HgCu2SiSeS2Te (Cm) | HSE06 | distance from sulfur to the closest atom in its first coordination shell: 2.147 Å | maximum distance from S to its first-shell neighbors: 2.343 Å